Simulation summary

Compound  Symmetry  Theory  Result
Ca2Rh3Pd  R-3m  PET-OMat-S (machine-learned potential)  unit cell volume (hexagonal axes, 18 atoms) 328.6 Å³
KCu<sub>2</sub>AsS<sub>4</sub>  I-42m  r2SCAN meta-GGA  unit cell volume 334.1 Å³; number of formula units Z 2; volume per atom 20.88 Å³
Ca2Pd3Au  R-3m  rMS-RPBEl  unit cell volume (hexagonal axes, Z = 3) 352.7 Å³
La<sub>4</sub>CoBi<sub>2</sub>  I4/mmm  DFT (PBEsol)  unit cell volume 432.7 Å³; number of formula units Z 2; volume per atom 30.91 Å³
lithium fluoride (LiF)  -  DFT (PBEsol)  cell volume (Z = 4) 64.15 Å³
PbSnS2  Pmm2  DFT (PBEsol)  cell volume V (4 atoms) 99.51 Å³
rubidium oxide (Rb<sub>2</sub>O)  P4<sub>2</sub>/mnm  DFT-LDA  volume of the unit cell 166.9 Å³; number of formula units Z 2; volume per atom 27.82 Å³
Pb<sub>3</sub>Ge<sub>5</sub>  Amm2  r2SCAN meta-GGA  unit cell volume 472.1 Å³; number of atoms in the cell 16
MoReS<sub>2</sub>Te<sub>2</sub>  P-6m2  r²SCAN+D3(BJ)  cell volume (6 atoms) 129.7 Å³
Sc<sub>2</sub>TaNbPd<sub>12</sub>  I4/mmm  SevenNet-0 (machine-learned potential)  cell volume V 507.0 Å³; number of formula units Z 2
K<sub>2</sub>PrNpO<sub>6</sub>  Fm-3m  r2SCAN meta-GGA  unit-cell volume 671.2 Å³; number of atoms in the cell 40
HgMgSeTe  P4/mmm  PET-OMAD-S (machine-learned potential)  volume of the unit cell 97.06 Å³; number of formula units Z 1
hexagonal Laves phase Mn2Co3Ge  P63/mmc  r2SCAN meta-GGA  unit cell volume (12 atoms) 153.5 Å³
Ga<sub>2</sub>PAs  Pmn2<sub>1</sub>  GFN1-xTB (tight binding)  unit cell volume 185.7 Å³; number of formula units Z 2
LiNbO3  Pna21  DFT (PBEsol)  volume of the conventional unit cell 210.2 Å³; number of formula units Z 4
Ta<sub>3</sub>NbO<sub>10</sub>  P4mm  MACE-MPA-0 (machine-learned potential)  unit cell volume 268.0 Å³; number of formula units Z 1; volume per atom 19.14 Å³
ordered BeSn<sub>0.5</sub>Si<sub>0.5</sub>P<sub>2</sub>  I-4  HSE06 hybrid DFT  conventional cell volume 289.4 Å³; number of atoms in the cell 16
RbNa<sub>2</sub>TaSe<sub>4</sub>  I-42m  r²SCAN+rVV10  unit cell volume (16 atoms) 494.9 Å³; volume per atom 30.93 Å³
Ni<sub>2</sub>Cu  Immm  DFT-LDA  cell volume V (6 atoms) 61.90 Å³
CaMg<sub>5</sub>Sn<sub>6</sub>  C2/m  DFT (PBEsol)  cell volume V 570.8 Å³; number of formula units Z 2
AuCrF<sub>7</sub>  P-1  r²SCAN+U+rVV10  cell volume V 236.5 Å³; number of formula units Z 2
Tl<sub>3</sub>PbCd<sub>2</sub>F<sub>9</sub>  P-3m1  r2SCAN meta-GGA  cell volume V 281.7 Å³; number of formula units Z 1; volume per atom 18.78 Å³
NaCa<sub>2</sub>OsO<sub>6</sub>  P2<sub>1</sub>  r2SCAN meta-GGA  unit cell volume (20 atoms) 253.2 Å³
PbSnSeTe  R-3m  r2SCAN meta-GGA  unit cell volume (hexagonal axes) 741.4 Å³; number of formula units Z 6
Ga<sub>3</sub>PAs<sub>2</sub>  I-4m2  DFT (PBEsol)  cell volume V (Z = 2) 261.2 Å³
GaSF  P3m1  DFT-LDA  unit cell volume 54.20 Å³; number of formula units Z 1; volume per atom 18.07 Å³
Cd4Mg2SeTe5  Cm  DFT (PBEsol)  unit-cell volume (Z = 2) 786.1 Å³; volume per atom 32.76 Å³
NbZrW  Imma  vdW-DF2  cell volume (Z = 4) 248.5 Å³; volume per atom 20.71 Å³
Y<sub>5</sub>ScGa<sub>2</sub>O<sub>2</sub>  Amm2  DFT (PBEsol)  cell volume V 394.0 Å³; number of atoms in the cell 20
HfZr<sub>2</sub>B<sub>6</sub>  R-3m  r²SCAN+rVV10  unit-cell volume (hexagonal axes, Z = 3) 273.0 Å³
B1 scandium arsenide  -  DFT-LDA  volume of the conventional unit cell (8 atoms) 153.6 Å³
ordered In<sub>0.75</sub>Ga<sub>0.25</sub>SbSeTe<sub>2</sub>  Pm  r²SCAN+D3(BJ)  volume of the unit cell (20 atoms) 601.5 Å³